DFT results

MgCd (Amm2, no. 38) was studied in r2SCAN meta-GGA, where its conventional cell volume equals 250.8 Å³, its number of formula units Z equals 6 and its volume per atom equals 20.90 Å³.
Within PET-OMAD-S (machine-learned potential), scheelite-type LuVO4 (I41/a) is found to have a unit cell volume of 271.5 Å³ and a number of formula units Z of 4.
Within DFT (PBEsol), SrLaCo (Cmcm, no. 63) is found to have a cell volume V (Z = 4) of 367.4 Å³.
Within DFT (PBEsol), SrGeF (R-3m, no. 166) is found to have a unit cell volume (hexagonal axes, 18 atoms) of 367.4 Å³ and a volume per atom of 20.41 Å³.
Na2CdPb (P6_3/mmc, no. 194) was studied in r2SCAN meta-GGA, where its cell volume (Z = 2) equals 228.9 Å³ and its volume per atom equals 28.61 Å³.
Within r2SCAN meta-GGA, Sc8Sn4TeSe3 (R-3m, no. 166) is found to have a unit cell volume (hexagonal axes) of 1139 Å³ and a number of formula units Z of 3.
KAgZn3O4 (Cm, no. 8) was studied in r2SCAN meta-GGA, where its unit-cell volume equals 242.3 Å³ and its number of atoms in the cell equals 18.
Mg2Au2AsSb (P3m1) was studied in DFT (PBEsol), where its unit cell volume equals 124.0 Å³ and its number of formula units Z equals 1.
Within HSEsol, LaPt2Ga2 (P4/nmm, no. 129) is found to have a cell volume V (10 atoms) of 188.9 Å³.
Cs2LiInCl6 (Fm-3m) was studied in MS1, where its unit cell volume (40 atoms) equals 1137 Å³.
Ru2CoPt4Ag (P4/mmm) was studied in PET-OMat-S (machine-learned potential), where its volume of the conventional unit cell equals 118.5 Å³ and its number of atoms in the cell equals 8.
Rb2NiO2 (I4/mmm, no. 139) was studied in r2SCAN meta-GGA, where its volume of the conventional unit cell (Z = 2) equals 225.8 Å³ and its volume per atom equals 22.58 Å³.